Simulation summary

compound, system, method, largest Se–ligand distance in the first coordination shell [Å], ε⊥ (normal to the (001) plane) [%]
gamma-Sr₂GeSe₄, biaxially strained by -2.25% in the (001) plane, r²SCAN, 2.375, 1.622